According to r2SCAN, the yttrium scandium iron phosphide Y₃Sc₃FeP₂ (Amm2) has a cell volume V of 380.5 Å³ and a number of atoms in the cell of 18. According to r2SCAN+rVV10, PdTl2 (I4/mcm) has a volume of the unit cell (12 atoms) of 263.5 Å³. According to PBE, KBiO2 (R-3m) has a conventional cell volume (hexagonal axes) of 215.0 Å³ and a number of atoms in the cell of 12. According to SevenNet-l3i5 (machine-learned potential), the tungsten zirconium silicide W₃ZrSi₅ (Cm) has a unit cell volume of 271.6 Å³ and a number of atoms in the cell of 18.